Computed values

With r2SCAN with HSE06's shift, we obtain for amorphous germanium-arsenic-sulfur (37 at.% Ge, 30 at.% As and 33 at.% S) (remark: a learned potential made the glass) a refractive index at 1550 nm of 3.507.